ScAu4ZnAl2 [R-3m] / r2SCAN / quadrupole coupling size (Zn) 3.84 MHz / highest NQR line (Zn) 1.15 MHz / field gradient Vzz (Al) 1.89 ×10²¹ V/m² / field gradient's asymmetry (Al) 0.00 / quadrupole coupling size (Al) 6.70 MHz / highest NQR line (Al) 2.01 MHz
Th6As2P3S [C2/m] / r²SCAN+rVV10 / quadrupole coupling size (S) 0.757 MHz / highest NQR line (S) 0.429 MHz
Ba8InGa2 [Imm2] / r2SCAN / quadrupole coupling size (Ga) 13.5 MHz / highest NQR line (Ga) 7.15 MHz
TaNb2In [P4/mmm] / r2SCAN / quadrupole coupling size (Nb) 11.6 MHz / highest NQR line (Nb) 1.93 MHz / field gradient Vzz (In) -4.53 ×10²¹ V/m² / field gradient's asymmetry (In) 0.00 / quadrupole coupling size (In) 84.5 MHz / highest NQR line (In) 14.1 MHz
C14H12MnN2O6 [P21/c] / r²SCAN+rVV10 / quadrupole coupling size (Mn) 17.7 MHz / highest NQR line (Mn) 5.32 MHz
Sr2Ir3CuAs4 [P-4m2] / r2SCAN / quadrupole coupling size (Cu) 9.29 MHz / highest NQR line (Cu) 4.65 MHz
NiRhZnGe [I-4m2] / r2SCAN / quadrupole coupling size (Ge) 19.0 MHz / highest NQR line (Ge) 3.17 MHz
BaPdInSi2 [I4mm] / r2SCAN / quadrupole coupling size (In) 139 MHz / highest NQR line (In) 23.1 MHz / field gradient Vzz (Si) 4.53 ×10²¹ V/m² / field gradient's asymmetry (Si) 0.59